At₂Fr₂ORb₂ (No. 139)
functional: r2SCAN+rVV10
enthalpy of formation: -1.40 eV atom⁻¹

Ba₂CaO₆Pt (No. 225)
functional: r²SCAN
on-site magnetic moment m_Pt: 0.62 μB
on-site magnetic moment m_O: 0.17 μB

Mg₂Rh₄Si₃ (No. 64)
functional: r²SCAN
C_abs/V of a small sphere in water (400–700 nm): 18 μm²/μm³
C_abs/V of a small sphere in water (700–1350 nm): 6.1 μm²/μm³

O₈Rb₃Se₂ (No. 5)
functional: r²SCAN
effective mass of holes in a direction inclined at 13° to [10−1]: 9.9 m₀
effective mass of holes in a direction inclined at 5° to [101]: 23 m₀